According to r²SCAN, TaZn7 (space group Fm-3m, no. 225) has a Fermi-level DOS including spin-orbit effects of 0.24 per eV per atom and a cohesive energy per atom with spin-orbit coupling (SOC) of 2.23 eV/atom.
At the r²SCAN+U level, Ba2FeCmO6 (space group Fm-3m, no. 225) shows a Fermi-level DOS including spin-orbit effects of 0.19 per eV per atom.
At the r²SCAN level, Ta3Nb2Ru (space group Imma) shows a Fermi-level DOS including spin-orbit effects of 0.77 per eV per atom and a cohesive energy per atom with spin-orbit coupling (SOC) of 7.11 eV/atom.
According to r²SCAN, PaU3S4 (space group R-3m) has a Fermi-level DOS including spin-orbit effects of 0.95 per eV per atom.
According to r²SCAN, CaIrZnIn (space group C2/m, no. 12) has a Fermi-level DOS including spin-orbit effects of 0.51 per eV per atom.
At the r²SCAN level, Gd2AgHg (space group Fm-3m, no. 225) shows a Fermi-level DOS including spin-orbit effects of 0.75 per eV per atom.
According to r²SCAN, Zn6Ga12Sn (space group R-3m, no. 166) has a Fermi-level DOS including spin-orbit effects of 0.35 per eV per atom.
At the r²SCAN level, SbP4O12 (space group C2/c, no. 15) shows a Fermi-level DOS including spin-orbit effects of 0.15 per eV per atom.
At the r²SCAN level, IrZn2 (space group Pnma, no. 62) shows a Fermi-level DOS including spin-orbit effects of 0.31 per eV per atom and a cohesive energy per atom with spin-orbit coupling (SOC) of 3.35 eV/atom.
According to r²SCAN, La6Au2CO (space group P21/c, no. 14) has a Fermi-level DOS including spin-orbit effects of 0.61 per eV per atom.
At the r²SCAN level, ZrPtAl (space group Pnma, no. 62) shows a Fermi-level DOS including spin-orbit effects of 0.51 per eV per atom and a cohesive energy per atom with spin-orbit coupling (SOC) of 5.91 eV/atom.
According to r²SCAN, Sr2Pt3AuIn4 (space group P-4m2) has a Fermi-level DOS including spin-orbit effects of 0.46 per eV per atom.